{"formula": "GaScIn2N4", "sg": "R-3m", "xc": "DFT (r2SCAN)", "unit cell volume (hexagonal axes) [Å³]": 277.6, "number of formula units Z": 3}
{"formula": "lead tin oxide (PbSnO3)", "sg": "R-3", "xc": "SevenNet-l3i5 (machine-learned potential)", "cell volume (hexagonal axes) [Å³]": 519.0, "number of formula units Z": 6, "volume per atom [Å³]": 17.30}
{"formula": "sodium zinc bismuth antimonide (NaZnBiSb)", "sg": "I4/mmm", "xc": "DFT (LDA)", "remark": "doubtful: it relaxed to a cell whose proportions differ from the given one's by over 8%", "unit cell volume [Å³]": 389.5, "number of formula units Z": 4}
{"formula": "La6Sn3O2", "sg": "I4/mmm", "xc": "DFT (LDA)", "unit cell volume [Å³]": 610.4, "number of atoms in the cell": 22, "volume per atom [Å³]": 27.74}
{"formula": "Sc-Zn-Sn compound Sc2ZnSn", "sg": "P4/mmm", "xc": "SevenNet-l3i5 (machine-learned potential)", "remark": "doubtful: it relaxed to a cell whose proportions differ from the given one's by over 8%", "conventional cell volume [Å³]": 83.25, "number of formula units Z": 1}
{"formula": "Ga2Al5P4As3", "sg": "R3m", "xc": "PET-OMAD-S (machine-learned potential)", "volume of the conventional unit cell (hexagonal axes) [Å³]": 898.5, "number of atoms in the cell": 42}
{"formula": "silver copper indium selenide (AgCuIn2Se4)", "sg": "I-4", "xc": "r²SCAN+rVV10", "unit cell volume [Å³]": 413.4, "number of formula units Z": 2}
{"formula": "lanthanum platinum antimonide (LaPtSb)", "sg": "F-43m", "xc": "DFT (r2SCAN)", "conventional cell volume (12 atoms) [Å³]": 319.7}
{"formula": "chalcopyrite ZnSiN2", "xc": "DFT (LDA)", "cell volume [Å³]": 159.2, "number of formula units Z": 4, "volume per atom [Å³]": 9.947}
{"formula": "Ru-Bi compound RuBi2", "sg": "C2/m", "xc": "DFT (PBEsol)", "cell volume V [Å³]": 296.1, "number of atoms in the cell": 12, "volume per atom [Å³]": 24.68}
{"formula": "Li-Lu-Ag compound LiLuAg", "sg": "P-62m", "xc": "SevenNet-l3i5 (machine-learned potential)", "remark": "doubtful: it relaxed to a cell whose proportions differ from the given one's by over 8%", "unit cell volume (Z = 3) [Å³]": 188.2}
{"formula": "Co6Cu", "sg": "C2/m", "xc": "MEAM (force field)", "cell volume V (Z = 2) [Å³]": 157.3}
{"formula": "cadmium mercury sulfide (Cd2HgS3)", "sg": "Cmc2_1", "xc": "PET-OMat-S (machine-learned potential)", "unit cell volume (24 atoms) [Å³]": 634.7}
{"formula": "Cd2Mg6S5Te3", "sg": "P3m1", "xc": "PET-MAD-S 1.6 (machine-learned potential)", "unit cell volume [Å³]": 431.8, "number of atoms in the cell": 16}
{"formula": "HfTaSi", "sg": "I4/mmm", "xc": "MACE-MPA-0 (machine-learned potential)", "conventional cell volume [Å³]": 212.6, "number of atoms in the cell": 12}
{"formula": "sidorenkite (Na3MnCPO7)", "xc": "DFT (r2SCAN)", "unit cell volume (Z = 2) [Å³]": 305.6, "volume per atom [Å³]": 11.75}
{"formula": "RbBrCl2", "sg": "R-3m", "xc": "DFT (PBEsol)", "unit-cell volume (hexagonal axes, 12 atoms) [Å³]": 355.9, "volume per atom [Å³]": 29.66}
{"formula": "yellow-phase CsSnI3", "sg": "Pnma", "xc": "HSEsol", "conventional cell volume [Å³]": 860.8, "number of formula units Z": 4}
{"formula": "magnesium aluminum antimonide (MgAlSb)", "sg": "P-3m1", "xc": "r²SCAN+rVV10", "unit cell volume (Z = 26) [Å³]": 1937}
{"formula": "La6Co2Mn", "sg": "P-31m", "xc": "SevenNet-0 (machine-learned potential)", "cell volume V [Å³]": 280.4, "number of atoms in the cell": 9, "volume per atom [Å³]": 31.15}
{"formula": "gallium aluminum phosphide (Ga2AlP3)", "sg": "Cc", "xc": "PET-OMat-S (machine-learned potential)", "conventional cell volume [Å³]": 501.5, "number of formula units Z": 4}
{"formula": "iron bismuth antimonide (Fe4BiSb12)", "sg": "Im-3", "xc": "DFT (r2SCAN)", "unit-cell volume (Z = 2) [Å³]": 800.7}
{"formula": "HfZrCrN3", "sg": "C2", "xc": "DFT (PBEsol)", "volume of the unit cell (12 atoms) [Å³]": 128.8, "volume per atom [Å³]": 10.73}
{"formula": "Gd3TaO4N2", "sg": "Cmc2_1", "xc": "hybrid DFT (HSE06)", "cell volume V [Å³]": 589.2, "number of atoms in the cell": 40, "volume per atom [Å³]": 14.73}